Computed values

At the MACE-MPA-0 (machine-learned potential) level, Sc in #225 shows a unit cell volume of 98.88 Å³ and a number of atoms in the cell of 4.
At the PBEsol level, AlIn2P2As in #119 shows a unit-cell volume (Z = 2) of 293.2 Å³ and a volume per atom of 24.44 Å³.